First-principles data

Compound & Symmetry & Case & Method & Median photon energy of the optical transitions [eV] \\
\hline
Sr$_{2}$LaTaO$_{6}$ (strontium lanthanum tantalum oxide) & R$\bar{3}$ & - & r²SCAN & 8.614 \\
SrPbHf$_{2}$O$_{6}$ (strontium lead hafnium oxide) & Pmma & ordering with Pmma symmetry, 67% of pairs unlike & HSE & 8.389 \\
Ca$_{2}$MgWO$_{6}$ (calcium magnesium tungsten oxide) & P2$_{1}$/c & - & GGA-PBEsol & 7.711 \\
VS$_{2}$H & R3m & - & HSE06+D3(BJ) & 4.499 \\
InSbSSe$_{2}$ & P3m1 & -0.5% [11$\bar{2}$0] uniaxial strain & r2SCAN+rVV10 & 3.423 \\
LaAlSe$_{2}$ (lanthanum aluminum selenide) & Cm & at 3 GPa & MS2 & 3.174 \\
SnGeSe$_{4}$ & I$\bar{4}$ & (1+1) SL & MVS & 5.735 \\
CdMg$_{3}$Se$_{4}$ (cadmium magnesium selenide) & Pmm2 & - & r²SCAN & 6.380 \\